[r2SCAN+U] CeU₃O₈ (Cmmm, no. 65): unit cell volume (Z = 2) = 328.6 Å³
[hybrid DFT (HSE06)] TiTa₄Mo (C2/m, no. 12): cell volume V = 209.5 Å³, number of formula units Z = 2
[optB88-vdW] AgAlNF (P3m1, no. 156): volume of the conventional unit cell = 64.29 Å³, number of atoms in the cell = 4, volume per atom = 16.07 Å³
[MACE-MPA-0 (machine-learned potential)] Hf₅As₅O₂ (C2/m, no. 12): volume of the conventional unit cell (Z = 2) = 411.5 Å³, volume per atom = 17.14 Å³
[DFT (r2SCAN)] Ga₄PAs₂Sb (P-4m2, no. 115): cell volume (8 atoms) = 188.1 Å³
[r2SCAN+rVV10] Ba₅Te₄I₆ (P4/n, no. 85): unit cell volume = 1193 Å³, number of atoms in the cell = 30
[hybrid DFT (HSE06)] Tl₄Sr₅O₇ (C2/m, no. 12): cell volume = 1302 Å³, number of formula units Z = 4
[r2SCAN+D3(BJ)-ATM+SOC] Ru₃Mo₄ (I4/mmm, no. 139): conventional cell volume (14 atoms) = 208.8 Å³